Computed values

We ran r2SCAN meta-GGA on InN4PZn2 (Pmn21) and found that its m*h,a is 0.55 m₀, its b-axis hole mass mh,b is 2.6 m₀ and its hole effective mass along c is 3.3 m₀. We ran r²SCAN+rVV10 on Bi2Sn2S5 (bismuth tin sulfide) (P-3m1) and found that its hole effective mass in the ab plane is 0.62 m₀ and its hole effective mass along c is 0.49 m₀. We ran r2SCAN meta-GGA on KLi4AlO4 (potassium lithium aluminum oxide) (P21/c) and found that its hole effective mass at 8° from the normal to the ab plane is 3.9 m₀ and its hole effective mass at 8 degrees from the crystallographic a direction is 5.5 m₀. When CdCrO3 (cadmium chromium oxide) (P-1) is calculated with r²SCAN+U, the hole effective mass at 17 degrees from the crystallographic a direction is 1.1 m₀, the mh* (14° from b) is 2.2 m₀ and the hole effective mass at 8° from the normal to the ab plane is 6.5 m₀. We ran r²SCAN+rVV10 on InRuF6 (indium ruthenium fluoride) (C2/m) and found that its hole mass along an axis tilted 2° from [10−1] is 38 m₀. When RbLiPbCl6 (P312) is calculated with r²SCAN+rVV10, the hole effective mass in the ab plane is 6.4 m₀ and the hole effective mass along c is 43 m₀. When Rb4RhO4 (I4/m) is calculated with r2SCAN meta-GGA, the hole effective mass along c is 44 m₀. When B12Ba8Ga10O41 (P-1) is calculated with r2SCAN meta-GGA, the hole mass along an axis tilted 9° from [110] is 15 m₀ and the hole mass along an axis tilted 13° from [1−10] is 23 m₀.